crystal & case & theory & solution energy of Zr on the Mo site [eV] & solution energy of Zr on the Mo site at saturation [eV] & relaxation volume of Zr on the Mo site [Å^3] \\
\hline
AuCd-type MoIr & Zr as a dilute alloying solute & r2SCAN & -0.62 & 0.92 & 5.5 \\